Computed values

When the (010) facet of Sr4LaO(BO3)3 [Cm, No. 8] is calculated with band alignment in G0W0 (on r2SCAN's bands) (remark: from the mean of two faces 0.4 eV apart; a learned potential puts a cut that couldn't be used 0.27 J/m² lower), the surface G₀W₀ ionization energy (IE) of the lowest-energy facet is 7.10 eV and the electron affinity χ of the lowest-energy surface from G_0W_0 is 0.31 eV.